Task: estimate the HSE06 result for S_N–Ge_Al in aluminum nitride (AlN) (remark: shallow levels aren't counted).
Answer: maximum stable charge 2 e and lowest stable charge state -2 e

Q: What does HSE06 give for Cl on O's site next to interstitial H in monoclinic ZrO2 [P21/c] (remark: shallow levels aren't counted)?
A: The maximum stable charge is 4 e and the lowest stable charge state is -1 e.